Q: What does r2SCAN+rVV10 give for monoclinic C$_{14}$H$_{26}$N$_2$O$_8$ (C2)?
A: The mean Bader charge (C) is 0.53 e, the mean Bader charge (H) is 0.19 e, the mean Bader charge (O) is -1.26 e and the mean Bader charge (N) is -1.18 e.

Task: estimate the r2SCAN+rVV10 with HSE06 band edges result for P63mc GaN(10-10) on Cmcm MgTi2O5(110).
Answer: valence offset (film less substrate) 1.31 eV and conduction offset (film less substrate) 0.06 eV